First-principles data

Na2Cd4S5 (space group R3m); r2SCANh; total spin moment 0.00 μB/formula unit
CsSc₃O₅ (space group #63); r²SCAN; total spin moment 0.00 μB/formula unit
Tl2NpPuS4 (space group P2/m); r2SCAN+rVV10; total spin moment 0.00 μB/formula unit
Tl₂PdBr₄ (space group #51); r2SCAN+rVV10; total spin moment 0.00 μB/formula unit
Be₂Ga₄Sn₂SiO₁₄ (space group #4); HSE; total spin moment 0.00 μB/formula unit
α-aluminium sulfide (space group #169); r²SCAN; total spin moment 0.00 μB/formula unit
RbCoF6 (space group R-3m); r2SCAN+rVV10 (remark: another spin order may be lower); total spin moment 2.0 μB/formula unit
RhPd₄Ni₄ (space group #139); r²SCAN; total spin moment 6.12 μB/formula unit
YHSe (space group P63/mmc); r²SCAN; total spin moment 0.00 μB/formula unit
Er2RhPt (space group P4/mmm); GGA-PBE (remark: 4f moments left out); total spin moment 0.00 μB/formula unit
Ag2IBr (space group R-3m); r2SCAN+rVV10; total spin moment 0.00 μB/formula unit
SrCaO₂ (space group #123); r2SCAN0; total spin moment 0.00 μB/formula unit
LaCu₄PO (space group #147); r2SCAN+rVV10; total spin moment 0.00 μB/formula unit
LiHfPdGa (space group #216); HSE; total spin moment 0.00 μB/formula unit
SrMgVO₄ (space group #107); BLYP (remark: another spin order may be lower); total spin moment 0.86 μB/formula unit
YScGe (space group #62); r²SCAN; total spin moment 1.84 μB/formula unit
CdZn₂O₃ (space group #36); HSE; total spin moment 0.00 μB/formula unit
Co3Sb4O6F6 (space group I-43m); r²SCAN (remark: other calculations of this phase find no net moment); total spin moment 2.98 μB/formula unit
NaY₁₅In₁₅AsO₄₈ (space group #1); HSE; total spin moment 0.00 μB/formula unit
Ag₂ZrF₇ (space group #63); r2SCAN+rVV10; total spin moment 0.00 μB/formula unit
Cr2FeIrN (space group Pmm2); r²SCAN; total spin moment 0.00 μB/formula unit
KNa₂NpI₆ (space group #146); r2SCAN+rVV10; total spin moment 4.0 μB/formula unit
VTiTaO6 (space group P42nm); AM05 (remark: other calculations of this phase find no net moment); total spin moment 2.00 μB/formula unit
ZnBeTe₂ (space group #122); HSE; total spin moment 0.00 μB/formula unit
V2MnFe5 (space group P4/mmm); r²SCAN; total spin moment 10.66 μB/formula unit
Li₂HgSn (space group #216); r²SCAN; total spin moment 0.00 μB/formula unit
rhombohedral LaFeO3 (space group R-3c); r²SCAN (remark: other calculations of this phase find no net moment); total spin moment 4.91 μB/formula unit
MnFe₂CoRh₂ (space group #164); r²SCAN; total spin moment 13.90 μB/formula unit
MnVAs₂ (space group #164); GGA-PBEsol (remark: other calculations of this phase find no net moment); total spin moment 3.35 μB/formula unit
BaCu₉Ga₄ (space group #140); r²SCAN; total spin moment 0.00 μB/formula unit
CuP₄Se₄I (space group #64); r2SCAN+rVV10; total spin moment 0.00 μB/formula unit
Ti₄Hg₂Zn₃ (space group #139); r²SCAN (remark: the magnetic order is undecided); total spin moment 0.00 μB/formula unit